DFT results

Task: estimate the r2SCAN, for the best-conducting or the mean polarisation result for Ta$_{4}$GaC$_{3}$ (P6$_{3}$/mmc, hexagonal) (wavelength: 633, thickness: 10) (remark: above a zero of ε1 at 0.94 eV that is too damped to count).
Answer: ħω_p of the lowest plasmon (most conductive polarisation or polarisation average) 22.52 eV

Q: What does r2SCAN, for the best-conducting or the mean polarisation give for Ti$_{2}$Si$_{3}$ (Fmmm, orthorhombic) (remark: above a zero of ε1 at 0.53 eV that is too damped to count)?
A: The ħω_p of the lowest plasmon (most conductive polarisation or polarisation average) is 19.42 eV.

Task: estimate the r2SCAN, for the best-conducting or the mean polarisation result for NaWN2 (R-3m) (remark: above a zero of ε1 at 1.78 eV that is too damped to count).
Answer: ħω_p of the lowest plasmon (most conductive polarisation or polarisation average) 13.06 eV

Q: What does r2SCAN+rVV10, for the best-conducting or the mean polarisation give for In$_{2}$SnSe$_{3}$ (P$\bar{3}$m1, trigonal)?
A: The ħω_p of the lowest plasmon (most conductive polarisation or polarisation average) is 1.58 eV.